Crystal; Space group; Functional; Result
Cu₂Ca₃Si₃; Cmcm; r2SCAN; "energy above hull 17 meV/atom; cohesive energy 3.97 eV/atom; states at Fermi level 0.43 per eV per atom; unenhanced Sommerfeld coefficient 8.16 mJ/(mol K²); density 3.29 g/cm³"
AgNi₂Sc₈; C2/m; r2SCAN; "energy above hull 83 meV/atom; cohesive energy 4.21 eV/atom; states at Fermi level 0.78 per eV per atom; unenhanced Sommerfeld coefficient 20.1 mJ/(mol K²); density 4.20 g/cm³"
Cu₂Pd₃Sc₂; C2/m; r2SCAN; "energy above hull 72 meV/atom; cohesive energy 4.63 eV/atom; states at Fermi level 0.46 per eV per atom; unenhanced Sommerfeld coefficient 7.63 mJ/(mol K²); density 8.25 g/cm³"
TaVSi2As2; P4mm; r2SCAN; "energy above hull 17 meV/atom; cohesive energy 5.11 eV/atom; states at Fermi level 0.22 per eV per atom; unenhanced Sommerfeld coefficient 3.06 mJ/(mol K²); density 7.98 g/cm³; formation energy with spin-orbit coupling -0.492 eV/atom"
Pt3AuO6; Cmmm; r2SCAN; "energy above hull 102 meV/atom; cohesive energy 4.21 eV/atom; states at Fermi level 0.15 per eV per atom; unenhanced Sommerfeld coefficient 3.6 mJ/(mol K²); density 12.35 g/cm³; formation energy with spin-orbit coupling -0.472 eV/atom"
FeCo6Ga5; Cmmm; r2SCAN; "energy above hull 20 meV/atom; cohesive energy 4.12 eV/atom; states at Fermi level 0.31 per eV per atom; unenhanced Sommerfeld coefficient 8.9 mJ/(mol K²); density 9.01 g/cm³"
Ti4Mo2Al3; C2/m; r2SCAN; "energy above hull 117 meV/atom; cohesive energy 4.82 eV/atom; states at Fermi level 0.82 per eV per atom; unenhanced Sommerfeld coefficient 17.46 mJ/(mol K²); density 5.36 g/cm³"
Ni₂ScP₂; I4/mmm; r2SCAN; "energy above hull 6 meV/atom; cohesive energy 5.03 eV/atom; states at Fermi level 0.27 per eV per atom; unenhanced Sommerfeld coefficient 3.25 mJ/(mol K²); density 5.77 g/cm³"
CeCoSnH2; P63/mmc; r2SCAN; "energy above hull 46 meV/atom; cohesive energy 3.80 eV/atom; states at Fermi level 0.74 per eV per atom; unenhanced Sommerfeld coefficient 8.70 mJ/(mol K²); density 7.54 g/cm³; formation energy with spin-orbit coupling -0.474 eV/atom"
Co₁₂Ge₄C; P4/mmm; r2SCAN; "energy above hull 132 meV/atom; cohesive energy 4.61 eV/atom; states at Fermi level 0.60 per eV per atom; unenhanced Sommerfeld coefficient 24.0 mJ/(mol K²); density 8.84 g/cm³"
Al₂Cu₂PdIrZr₂; P-4m2; r2SCAN; "energy above hull 76 meV/atom; cohesive energy 5.35 eV/atom; states at Fermi level 0.50 per eV per atom; unenhanced Sommerfeld coefficient 9.44 mJ/(mol K²); density 8.76 g/cm³; formation energy with spin-orbit coupling -0.652 eV/atom"
GaAgAu₂; P4/mmm; r2SCAN; "energy above hull 87 meV/atom; cohesive energy 3.20 eV/atom; states at Fermi level 0.30 per eV per atom; unenhanced Sommerfeld coefficient 2.84 mJ/(mol K²); density 13.9 g/cm³; formation energy with spin-orbit coupling -0.062 eV/atom"
Zn₁₀Rh₁₈FeB₈; P4/mbm; r2SCAN; "energy above hull 20 meV/atom; cohesive energy 4.96 eV/atom; states at Fermi level 0.25 per eV per atom; unenhanced Sommerfeld coefficient 22.2 mJ/(mol K²); density 9.82 g/cm³"
CuAg2Zn6; Cmmm; r2SCAN; "energy above hull 76 meV/atom; cohesive energy 2.05 eV/atom; states at Fermi level 0.25 per eV per atom; unenhanced Sommerfeld coefficient 5.40 mJ/(mol K²); density 8.27 g/cm³"
Al₂Pd₈Ta; Immm; r2SCAN; "energy above hull 35 meV/atom; cohesive energy 4.98 eV/atom; states at Fermi level 0.32 per eV per atom; unenhanced Sommerfeld coefficient 8.2 mJ/(mol K²); density 10.83 g/cm³; formation energy with spin-orbit coupling -0.616 eV/atom"
Ag5BiS5; C2/m; r2SCAN; "energy above hull 83 meV/atom; cohesive energy 2.96 eV/atom; states at Fermi level 0.37 per eV per atom; unenhanced Sommerfeld coefficient 9.7 mJ/(mol K²); density 6.59 g/cm³; formation energy with spin-orbit coupling -0.075 eV/atom"